Within DFT-r2SCAN, Ti₃MnMg₂S₈ (space group R3̄m, #166) is found to have a compression modulus of 80 GPa.
Sn₈RhLa₂ (space group P4/mmm, #123) was studied in DFT-r2SCAN, where its compression modulus equals 68 GPa.
Pb5Sb8S17 (space group C2/c) was studied in r²SCAN+rVV10, where its compression modulus equals 28 GPa.
Within rev-vdW-DF2, 2H-NbSe₂ (space group P6₃/mmc, #194) (remark: doubtful: a label or description may not fit the structure that was computed) is found to have a compression modulus of 46 GPa. When it is measured, the bulk modulus is 41 GPa.
Within DFT-r2SCAN, Ga₂ZnPdSc₄ (space group R3̄m, #166) is found to have a compression modulus of 93 GPa.
Within DFT-r2SCAN, Rh₃B (space group Cmcm, #63) is found to have a compression modulus of 249 GPa.
Within r²SCAN+rVV10, PtLa₆Se₃S₂ (space group C2/m, #12) is found to have a compression modulus of 76 GPa.
Nb3ZnIn2 (space group P4/mmm) (on the lattice of Zr3ZnIn2) was studied in DFT-PBEsol, where its compression modulus equals 80 GPa.
Within DFT-r2SCAN, ZnNiSi (space group P4/nmm, #129) is found to have a compression modulus of 129 GPa.
C₄H₈AsOPS₂ (space group P1̄, #2) was studied in r²SCAN+rVV10, where its compression modulus equals 15 GPa.
Au₃Rh (space group Pm3̄m, #221) was studied in PET-OMAD-S (machine-learned potential), where its compression modulus equals 188 GPa.
Within r²SCAN+D4, SbTeI (space group Pnma, #62) is found to have a compression modulus of 18 GPa.
Within MACE-MPA-0 (machine-learned potential), NbNi (space group P4/mmm) is found to have a compression modulus of 190 GPa.
Within DFT-r2SCAN, GaCuTi₂ (space group P4/mmm, #123) is found to have a compression modulus of 130 GPa.
Nb₂Cs₃Cl₉ (space group P6₃/mmc, #194) was studied in r²SCAN+rVV10, where its compression modulus equals 17 GPa.
Within SevenNet-l3i5 (machine-learned potential), InZnScY (space group F4̄3m, #216) is found to have a compression modulus of 63 GPa.
Sn₃NiBa (space group I4mm, #107) was studied in DFT-r2SCAN, where its compression modulus equals 62 GPa.
Within DFT-r2SCAN, ordered In₀.₅Ga₀.₅S (space group I4/mcm, #140) is found to have a compression modulus of 39 GPa.
Within DFT-r2SCAN, CdZn3O4 (space group I-42m) is found to have a compression modulus of 138 GPa.
Within DFT-r2SCAN, CoNi2InC (space group P4/mmm) is found to have a compression modulus of 201 GPa.
Sc2TiC2 (space group C2/m) was studied in PET-OMat-S (machine-learned potential), where its compression modulus equals 118 GPa.
Within r²SCAN+rVV10, In₃La₇ (space group Immm, #71) is found to have a compression modulus of 44 GPa.
MoMgSr₂O₆ (space group Fm3̄m, #225) was studied in DFT-r2SCAN, where its compression modulus equals 144 GPa.
TmVO3 (space group Pnma) was studied in r²SCAN+U, where its compression modulus equals 208 GPa.
Within DFT-r2SCAN, zinc blende InN is found to have a compression modulus of 139 GPa. In experiments on InN (wurtzite, P63mc), the bulk modulus is 144 GPa (X-ray diffraction).
Sc₂YP₃ (space group P3̄m1, #164) was studied in DFT-r2SCAN, where its compression modulus equals 97 GPa.
Within DFT-r2SCAN, Nb₂HfBaO₈ (space group P3̄m1, #164) is found to have a compression modulus of 66 GPa.
Within DFT-r2SCAN, MoLaON₂ (space group P2₁/c, #14) is found to have a compression modulus of 205 GPa.
Within DFT-r2SCAN, Nb₄CAs₂ (space group Pbam, #55) is found to have a compression modulus of 183 GPa.
Within SevenNet-0+D3(BJ) (machine-learned potential), MgGeO₃ (space group P2₁/m, #11) is found to have a compression modulus of 58 GPa. Experimentally, MgGeO3 (ilmenite structure, R-3) has a bulk modulus of 187 GPa (isothermal, pressure derivative assumed 4, static compression).
sinkankasite MnAl(HPO₄)₂(OH)·6H₂O was studied in r²SCAN+U+rVV10, where its compression modulus equals 45 GPa.
Within DFT (LDA), TeAsCl (space group P3m1, #156) is found to have a compression modulus of 36 GPa.